First-principles data

formula & symmetry & case & theory & result \\
\hline
SrNi$_{12}$B$_{6}$ & R$\bar{3}$m & - & PBEsol+DMFT at 600 K with a fixed double counting & spectral weight on magnetic ions normalised to the total at the poorer edge of the DMFT energy gap, assigned 0 if there is no gap or a broad band sets it 0.0 % \\
wurtzite MnO & P6$_{3}$mc & double counting: following, kelvin: 600 & PBEsol+DMFT at 600 K & spectral weight on magnetic ions normalised to the total at the poorer edge of the DMFT energy gap, assigned 0 if there is no gap or a broad band sets it 0.0 %; average long-lived magnetic moment of the Mn atoms from DMFT 4.8 μ_B \\
Na$_{3}$CrO$_{4}$ & I$\bar{4}$2m & double counting: following, kelvin: 1200 & PBEsol+DMFT at 1200 K & spectral weight on magnetic ions normalised to the total at the poorer edge of the DMFT energy gap, assigned 0 if there is no gap or a broad band sets it 0.0 % \\
TlNi$_{2}$Se$_{2}$ & I4/mmm & double counting: fixed, kelvin: 600 & PBEsol+DMFT at 600 K with a fixed double counting & spectral weight on magnetic ions normalised to the total at the poorer edge of the DMFT energy gap, assigned 0 if there is no gap or a broad band sets it 0.0 % \\
Heusler Fe$_{2}$TiSb & - & j: 0.4, double counting: fixed, kelvin: 600 & PBEsol+DMFT at 600 K with J = 0.4 eV and a fixed double counting & spectral weight on magnetic ions normalised to the total at the poorer edge of the DMFT energy gap, assigned 0 if there is no gap or a broad band sets it 0.0 % \\
HfNi$_{4}$As$_{2}$ & P4$_{2}$/mnm & - & PBEsol+DMFT at 600 K with a fixed double counting & spectral weight on magnetic ions normalised to the total at the poorer edge of the DMFT energy gap, assigned 0 if there is no gap or a broad band sets it 0.0 % \\
Hf2Ti3S2 & C2/m & double counting: fixed, kelvin: 600 & PBEsol+DMFT at 600 K with a fixed double counting & spectral weight on magnetic ions normalised to the total at the poorer edge of the DMFT energy gap, assigned 0 if there is no gap or a broad band sets it 0.0 % \\
Li2CoSiO4 & I-4 & double counting: following, kelvin: 1200 & PBEsol+DMFT at 1200 K & spectral weight on magnetic ions normalised to the total at the poorer edge of the DMFT energy gap, assigned 0 if there is no gap or a broad band sets it 88 % \\